DFT (PBE) predicts that ordered Ge0.75Sn0.25 in P-4m2 has a cell volume V of 107.5 Å³, a number of atoms in the cell of 4 and a volume per atom of 26.88 Å³.

PET-OMAD-S (machine-learned potential) gives Cd6HgTe7 in R3m a cell volume V (hexagonal axes, Z = 3) of 1441 Å³.

MACE-MPA-0 (machine-learned potential) predicts that Ca3Ag3As2Sb in P-62m has a cell volume V of 206.0 Å³, a number of atoms in the cell of 9 and a volume per atom of 22.89 Å³.

HISS+SOC gives VNbC in R3m a cell volume V (hexagonal axes) of 110.7 Å³ and a number of formula units Z of 3.

rev-vdW-DF2 predicts that double perovskite Ba2InNbO6 has a cell volume V of 589.8 Å³ and a number of atoms in the cell of 40.

PET-MAD-S 1.6 (machine-learned potential) predicts that Ga7CCl12 in R-3 has a cell volume V (hexagonal axes, 60 atoms) of 1265 Å³.

r2SCAN meta-GGA predicts that Ti2NiAs in P21/m has a cell volume V (8 atoms) of 118.6 Å³ and a volume per atom of 14.83 Å³.

PET-OMAD-S (machine-learned potential) predicts that PtNiTe2 in R3m has a cell volume V (hexagonal axes) of 250.8 Å³ and a number of atoms in the cell of 12.

r2SCAN meta-GGA predicts that Ni5Pt3 in P4/mmm has a cell volume V of 100.0 Å³, a number of formula units Z of 1 and a volume per atom of 12.50 Å³.

PET-MAD-S 1.6 (machine-learned potential) gives NbW2MoSi8 in P2/m a cell volume V of 163.0 Å³ and a number of atoms in the cell of 12.

r2SCAN+D3(BJ) predicts that MgAt2 in P-3m1 has a cell volume V of 112.3 Å³, a number of atoms in the cell of 3 and a volume per atom of 37.44 Å³.

DFT (PBE) predicts that HfSiS in P4/nmm has a cell volume V (Z = 2) of 100.6 Å³ and a volume per atom of 16.77 Å³.

r2SCAN+rVV10 gives orthorhombic I a cell volume V (8 atoms) of 325.4 Å³.

HISS predicts that Ni2Cu in P-3m1 (remark: doubtful) has a cell volume V (3 atoms) of 35.21 Å³.

PET-OMAD-S (machine-learned potential) predicts that ScYAl2N4 in P2/m has a cell volume V of 84.06 Å³ and a number of atoms in the cell of 8.

r2SCAN meta-GGA gives Be2GeSiP4 in I-4 a cell volume V of 273.6 Å³ and a number of formula units Z of 2.

r2SCAN meta-GGA gives Ta10NbV in C2/m a cell volume V of 425.7 Å³ and a number of formula units Z of 2.

DFT (PBEsol) gives TaOsAgO6 in P312 a cell volume V (Z = 1) of 111.3 Å³.

SevenNet-0 (machine-learned potential) gives cubic Mn3Ga in Fm-3m (remark: not the ground state) a cell volume V (Z = 4) of 195.0 Å³.

PBEsol+D3(BJ) predicts that GaB2As3 in Imm2 has a cell volume V of 190.8 Å³ and a number of formula units Z of 2.

r2SCAN meta-GGA gives Ca2Co2I in P63/mmc a cell volume V of 241.0 Å³, a number of atoms in the cell of 10 and a volume per atom of 24.10 Å³.

DFT (PBEsol) gives SnHf2O6 in C222 a cell volume V (Z = 2) of 434.5 Å³ and a volume per atom of 24.14 Å³.

r2SCAN meta-GGA gives NbRuNiAl in P4mm a cell volume V (Z = 1) of 55.66 Å³ and a volume per atom of 13.92 Å³.

DFT (PBE) gives ordered Sc0.5In0.5N in P4/mmm a cell volume V (4 atoms) of 49.60 Å³.